Calculations on orthorhombic CuGeO<sub>3</sub> with r2SCAN+U+rVV10 yield a stabilisation energy of spiral magnetic order with respect to the lowest-energy collinear order of 0.0 meV per magnetic atom, a relative reduction in the energy cost of a spin twist due to competing magnetic couplings of 60 %, a spin-spiral turn angle between the closest neighbors that turn, measured from collinear alignment of 0.00 degrees and a turn angle per unit length of the magnetic spiral of 0 ° per nm.
With r2SCAN+rVV10, we obtain for Sb (I4<sub>1</sub>/amd) an unscreened intraband plasma energy of 10.27 eV, a smallest eigenvalue of the unscreened plasma frequency tensor of 10.10 eV, a lowest plasmon energy of 15.60 eV, a −ε′/ε″ (633 nm) of 2.4, an opaque-surface solar absorptance α<sub>sol</sub> of 12 % and a luminous transmittance T<sub>lum</sub> for a 10 nm thin film of 21 %.
Calculations on CH3NH3InI3 (Pm) with r2SCAN+rVV10 yield a cell volume per atom of 18.9 Å³/atom.
Calculations on Ag1 Cs4 Cu1 P2 (C2/m) with r2SCAN+rVV10 yield a principal component of the electric field gradient at the cesium site of -7.54 ×10²¹ V/m², a η<sub>Q</sub>(Cs) of 0.18, a modulus of the cesium nuclear quadrupole coupling e²Qq/h of 0.626 MHz, a highest-frequency Cs NQR line of 0.134 MHz, a principal component of the electric field gradient at the copper site of -10.3 ×10²¹ V/m² and a η<sub>Q</sub>(Cu) of 0.12.
Calculations on Ce1 Cs1 S2 (P6<sub>3</sub>/mmc) with r2SCAN+rVV10 yield a VB effective density of states at room temperature of 2.3e+21 per cm³, a valence-band separation E<sub>v1</sub> − E<sub>v2</sub> within the VBM spin channel of 0.00 eV and a magnitude of the VBM offset between spin channels of 2.11 eV.
With SOGGA11, we obtain for Nb2Mo4IrAl (Pm) a density of states N(E) averaged over approximately E<sub>F</sub> ± 0.2 eV of 1.149 states/eV per atom.
With r2SCAN+rVV10, we obtain for 4Hb-TaS<sub>2</sub> (P6<sub>3</sub>/mmc) a density of states at the Fermi level with spin-orbit coupling of 0.43 per eV per atom and a SOC-corrected cohesive energy of 5.87 eV per atom. In the lab, TaS2 (phase not stated) shows a cohesive energy of 5.87 eV per atom.
With HSE06+SOC, we obtain for chalcopyrite AgInSe2 (I-42d) an intrinsic carrier density at 600 K of 1.8e+15 per cm³ and an intrinsic carrier density at 900 K of 7.5e+16 per cm³.
With r²SCAN, we obtain for Y3InS6 (Pnnm) a lattice thermal conductivity along the a axis at room temperature from the Boltzmann transport equation with r2SCAN of 1.03 W/m·K, a r2SCAN lattice thermal conductivity κ<sub>L</sub> in the b direction at room temperature from the phonon Boltzmann equation of 1.12 W/m·K, a lattice thermal conductivity along the c axis at room temperature (BTE, r2SCAN) of 2.63 W/m·K, a phonon mean free path at 50% cumulative lattice thermal conductivity at room temperature (BTE, r2SCAN) of 7.5 nm, a κ<sub>L</sub> (avg., isotopically pure, 300 K, r2SCAN-BTE) of 1.60 W/m·K and a four-phonon scattering fraction for heat-carrying modes at room temperature from the Boltzmann transport equation with r2SCAN of 10.3 %.
Calculations on Au1 Si1 Te1 (Pnma) with r2SCAN+rVV10 yield an unscreened intraband plasma energy of 3.74 eV, a smallest eigenvalue of the unscreened plasma frequency tensor of 1.35 eV, a lowest plasmon energy of 16.12 eV, an interband transition threshold of 0.54 eV, an opaque-surface solar absorptance α<sub>sol</sub> of 52 % and a luminous transmittance T<sub>lum</sub> for a 10 nm thin film of 43 %.
Calculations on Cd2 Se1 Te1 (P3m1) with PET-MAD-S 1.6 (machine-learned potential) yield a cell volume per atom of 32.0 Å³/atom.
With r²SCAN, we obtain for Au4 Ga1 Zn3 (I4/mmm) an imaginary part of the interband dielectric function at 0.5 eV of 95, an imaginary part of the interband dielectric function at 0.75 eV of 33, an imaginary part of the interband dielectric function at 1 eV of 21, an imaginary part of the interband dielectric function at 1.25 eV of 21, an imaginary part of the interband dielectric function at 1.5 eV of 20 and an imaginary part of the interband dielectric function at 2 eV of 17.